DFT results

Q: What does HISS give for Ta2W2Ir (I4/mmm)?
A: The conventional cell volume is 162.2 Å³, the number of atoms in the cell is 10 and the volume per atom is 16.22 Å³.

Task: estimate the PBE0 result for FeB-type HfSi.
Answer: conventional cell volume (8 atoms) 135.6 Å³

Task: estimate the r²SCAN+D4 result for Ta2BSe2 (P-3m1).
Answer: conventional cell volume (Z = 1) 90.45 Å³ and volume per atom 18.09 Å³

Task: estimate the r2SCAN result for rock-salt RbBr.
Answer: conventional cell volume 332.3 Å³, number of atoms in the cell 8 and volume per atom 41.54 Å³

Q: What does LDA give for L10 AuPd?
A: The conventional cell volume (2 atoms) is 30.94 Å³ and the volume per atom is 15.47 Å³.

Q: What does SOGGA11 give for Mo2SrSi2C (P4/mmm, no. 123)?
A: The conventional cell volume is 101.4 Å³, the number of formula units Z is 1 and the volume per atom is 16.90 Å³.

Task: estimate the MACE-MPA-0 (machine-learned potential) result for Pt3S (Cmcm, no. 63) (remark: doubtful: it relaxed to a cell whose proportions differ from the given one's by over 8%).
Answer: conventional cell volume 264.6 Å³ and number of formula units Z 4

Task: estimate the PET-OMAD-S (machine-learned potential) result for Ta4NbC5 (C2/m).
Answer: conventional cell volume 219.2 Å³ and number of formula units Z 2

Q: What does HSE06 give for Sn4ReNb3W4 (Amm2, no. 38)?
A: The conventional cell volume is 460.8 Å³ and the number of atoms in the cell is 24.

Task: estimate the PBEsol result for Ru5Ni (P-6m2).
Answer: conventional cell volume (6 atoms) 77.51 Å³ and volume per atom 12.92 Å³

Task: estimate the r2SCAN result for TiZrCa2O6 (I4/m, no. 87).
Answer: conventional cell volume 243.0 Å³ and number of formula units Z 2

Task: estimate the PBEsol result for CrGa (Cmcm).
Answer: conventional cell volume 102.7 Å³ and number of formula units Z 4

Task: estimate the HSEsol result for Ba2GdNbO6 (I4/m).
Answer: conventional cell volume (Z = 2) 297.8 Å³ and volume per atom 14.89 Å³

Q: What does PET-OMat-S (machine-learned potential) give for Pd5NiV2 (I4/mmm, no. 139)?
A: The conventional cell volume (Z = 2) is 228.0 Å³ and the volume per atom is 14.25 Å³.

Task: estimate the HSE06 result for MgCd3Zn2Te6 (Cm).
Answer: conventional cell volume 788.4 Å³ and number of formula units Z 2

Task: estimate the r²SCAN+U result for KPuO5C (P63/mmc, no. 194).
Answer: conventional cell volume (Z = 2) 223.4 Å³